HfNBr (space group Pmmn) by HSEsol → heat of formation -1.88 eV atom⁻¹
AuCl (space group I41/amd) by hybrid DFT (HSE06) → theoretical minimum direct energy gap 3.26 eV, ρ_calc 6.70 g cm⁻³, signed distance to the hull of all other phases (positive above) -59 meV per atom; vs measured: density = 7.6 g/cm³
C₃Ti₂Zr (space group No. 164) by DFT (r2SCAN) → N(E) within ~0.2 eV of EF 0.133 states/eV per atom, direction-averaged Drude plasma frequency 3.678 eV, unscreened plasma energy in the basal plane 3.622 eV, unscreened plasma frequency along c 3.788 eV, ⟨ρλ⟩ (orientational average) 24.93 10⁻¹⁶ Ω m², (ρλ)_ab 26.13 10⁻¹⁶ Ω m²
Ca3SbAs (space group Pnma) by DFT (r2SCAN) → ρ_calc 3.56 g cm⁻³, signed distance to the hull of all other phases (positive above) -1 meV per atom, cohesive energy 3.63 eV atom⁻¹